Simulation summary

According to r²SCAN, AgZnF3 (Pm-3m) has a scattering efficiency of the most intense Raman band of 0 ×10⁻⁹ per cm per sr, a sum of the scattering efficiencies of all Raman lines of 0 ×10⁻⁹ per cm per sr and a directionally averaged high-frequency permittivity of 2.85.
According to r²SCAN, L11 PtCu (R-3m) has a scattering efficiency of the most intense Raman band of 0 ×10⁻⁹ per cm per sr and a sum of the scattering efficiencies of all Raman lines of 0 ×10⁻⁹ per cm per sr.
At the r²SCAN level, inverse perovskite SnCa3O shows a scattering efficiency of the most intense Raman band of 0 ×10⁻⁹ per cm per sr and a sum of the scattering efficiencies of all Raman lines of 0 ×10⁻⁹ per cm per sr.